DFT results

When HoTaO4 (holmium orthotantalate) (P2/c, no. 13) is calculated with r2SCAN meta-GGA, the hole mass (at 36° from c) is 1.3 m_e, the hole mass (along b) is 3.2 m_e and the hole mass (at 36° from the normal to the bc plane) is 4.1 m_e.
When C4H7GaO8 (Ibam) is calculated with r²SCAN+rVV10, the hole mass (along b) is 3.4 m_e, the hole mass (along c) is 4.6 m_e and the hole mass (along a) is 7.6 m_e.
When BaF5Y (C2/c, no. 15) is calculated with r2SCAN meta-GGA, the hole mass (normal to the bc plane) is 0.44 m_e.
We ran r2SCAN meta-GGA on LaSiF7 (P21/m) and found that its hole mass (along b) is 1.4 m_e.
We ran r²SCAN+U on Ag2F8Ni (P2_1/c, no. 14) and found that its hole mass (along b) is 2.9 m_e, its hole mass (at 11° from a) is 6.9 m_e and its hole mass (at 11° from the normal to the ab plane) is 31 m_e.
When As2Ba5O2 (Fmmm, no. 69) is calculated with r²SCAN+rVV10, the hole mass (along c) is 0.60 m_e, the hole mass (along a) is 1.1 m_e and the hole mass (along b) is 1.2 m_e.
When Cl6CuPu (C2/m, no. 12) is calculated with r²SCAN+rVV10, the hole mass (at 2° from [10−1]) is 0.75 m_e and the hole mass (at 2° from [101]) is 10 m_e.
We ran r2SCAN meta-GGA on AtLa3O4 (P4/mmm, no. 123) and found that its hole mass (in the ab plane) is 1.9 m_e.
When GdKNaNbO5 (P4/nmm, no. 129) is calculated with r2SCAN meta-GGA, the hole mass (in the ab plane) is 0.94 m_e.
When CsNaHfF6 (P-31c) is calculated with r2SCAN meta-GGA, the hole mass (in the ab plane) is 8.6 m_e and the hole mass (along c) is 5.0 m_e.
When Br6HgIn5 (C2/m, no. 12) is calculated with r²SCAN+rVV10, the hole mass (at 12° from [101]) is 0.55 m_e, the hole mass (at 21° from c) is 3.1 m_e and the hole mass (along b) is 3.6 m_e.
We ran r²SCAN+rVV10 on In3NpTe6Y2 (C2/m, no. 12) and found that its hole mass (at 5° from the normal to the ab plane) is 0.17 m_e, its hole mass (along b) is 0.26 m_e and its hole mass (at 5° from a) is 0.30 m_e.
We ran r²SCAN+U on MnO6PtSn (P4_2nm, no. 102) and found that its hole mass (in the ab plane) is 3.7 m_e and its hole mass (along c) is 39 m_e.
We ran r2SCAN meta-GGA on CrMnS3Tl (P2_1/m, no. 11) and found that its hole mass (along b) is 0.46 m_e and its hole mass (at 2° from a) is 48 m_e.
When KP (potassium monophosphide) (P2_12_12_1, no. 19) is calculated with r²SCAN+rVV10, the hole mass (along a) is 0.51 m_e, the hole mass (along b) is 3.7 m_e and the hole mass (along c) is 3.8 m_e.
We ran r²SCAN+rVV10 on C12H18O5 (P-1, no. 2) and found that its hole mass (at 11° from [110]) is 5.4 m_e and its hole mass (at 8° from [1−10]) is 27 m_e.
We ran r2SCAN meta-GGA on MoO9Sc2Sr3 (C2/m, no. 12) and found that its hole mass (along c) is 1.3 m_e, its hole mass (along b) is 14 m_e and its hole mass (normal to the bc plane) is 39 m_e.
We ran r2SCAN meta-GGA on ScSbO4 (P21/c) and found that its hole mass (along b) is 1.8 m_e, its hole mass (at 7° from [10−1]) is 1.9 m_e and its hole mass (at 7° from [101]) is 2.1 m_e.
When RbScSe4 (P4/nbm) is calculated with r²SCAN+rVV10, the hole mass (in the ab plane) is 0.30 m_e.
We ran r²SCAN+rVV10 on CdCs2SnTe4 (I-42m, no. 121) and found that its hole mass (in the ab plane) is 0.90 m_e and its hole mass (along c) is 0.95 m_e.
When RbTlBr2 (P4/mmm) is calculated with r²SCAN+rVV10, the hole mass (in the ab plane) is 0.47 m_e and the hole mass (along c) is 0.53 m_e.
When ScTeBr (Pmmn) is calculated with r²SCAN+rVV10, the hole mass (along a) is 0.19 m_e, the hole mass (along b) is 0.44 m_e and the hole mass (along c) is 30 m_e.
We ran r²SCAN+rVV10 on La2SiCl2 (R-3m) and found that its hole mass (in the ab plane) is 1.3 m_e and its hole mass (along c) is 24 m_e.
When P6PdSr (C2/m, no. 12) is calculated with r2SCAN meta-GGA, the hole mass (at 5° from a) is 0.21 m_e, the hole mass (along b) is 0.35 m_e and the hole mass (at 5° from the normal to the ab plane) is 6.0 m_e.